{"compound": "Hf4N2Si", "space_group": "Cmcm", "method": "SG4", "density of states within about 0.4 eV of the Fermi level [states/eV per atom]": 0.369}
{"compound": "NbPdSi", "space_group": "Pnma", "method": "HSEsol", "density of states within about 0.4 eV of the Fermi level [states/eV per atom]": 0.415}
{"compound": "B2 AlPd", "system": "Si_Pd, 1 in every 16 substituted", "method": "r2SCAN", "density of states within about 0.4 eV of the Fermi level [states/eV per atom]": 0.278}
{"compound": "AuPd2W", "space_group": "R-3m", "method": "PBEsol", "density of states within about 0.4 eV of the Fermi level [states/eV per atom]": 0.735}
{"compound": "V2P", "space_group": "Pnma", "system": "Nb substituting for V (13-fold site), 12.5% Nb", "method": "LDA", "density of states within about 0.4 eV of the Fermi level [states/eV per atom]": 0.820}
{"compound": "Hf6CdAg5", "space_group": "Cmm2", "method": "HSE06", "density of states within about 0.4 eV of the Fermi level [states/eV per atom]": 0.381}
{"compound": "C5Si4Sn3", "space_group": "P3m1", "system": "cell parameters taken from Ge3Si4C5", "method": "PBEsol", "density of states within about 0.4 eV of the Fermi level [states/eV per atom]": 0.252}
{"compound": "Ag3In", "space_group": "C2/m", "method": "r2SCAN", "density of states within about 0.4 eV of the Fermi level [states/eV per atom]": 0.296}
{"compound": "GaGeMn", "space_group": "P4/nmm", "system": "Pb_Ge, doped with 25% lead", "method": "HSE06", "density of states within about 0.4 eV of the Fermi level [states/eV per atom]": 0.270, "spin polarisation near the Fermi level [%]": -6.94, "net spin moment of the cell [μB]": 15.26, "largest spin moment on one atom [μB]": 4.071}
{"compound": "IrNb6W", "space_group": "Amm2", "method": "HSE06", "density of states within about 0.4 eV of the Fermi level [states/eV per atom]": 0.588}
{"compound": "ordered Ti0.8Zr0.2Se2", "space_group": "P-3m1", "method": "optB88-vdW", "density of states within about 0.4 eV of the Fermi level [states/eV per atom]": 0.365}
{"compound": "BiHf4Ni4Sb3", "space_group": "Fmm2", "method": "r2SCAN+D3(BJ)", "density of states within about 0.4 eV of the Fermi level [states/eV per atom]": 0.559}
{"compound": "C10H8Cl2AgI2N2", "space_group": "P-1", "method": "HSE06+D3(BJ)", "density of states within about 0.4 eV of the Fermi level [states/eV per atom]": 0.101}
{"compound": "Ca4ScTe8Y3", "space_group": "R-3m", "system": "Ta_Y, 1 in every 6 substituted", "method": "mBEEF", "density of states within about 0.4 eV of the Fermi level [states/eV per atom]": 0.368}
{"compound": "GeLa5Rh2", "space_group": "Fmmm", "method": "MS1", "density of states within about 0.4 eV of the Fermi level [states/eV per atom]": 0.854}
{"compound": "Hf3PtS4Te4", "space_group": "P2/m", "system": "(100) biaxial strain, ε = +2%", "method": "rev-vdW-DF2", "density of states within about 0.4 eV of the Fermi level [states/eV per atom]": 0.315, "energy relative to the unstrained cell [meV/atom]": 6.320, "mean in-plane stress, positive in tension [GPa]": 1.974}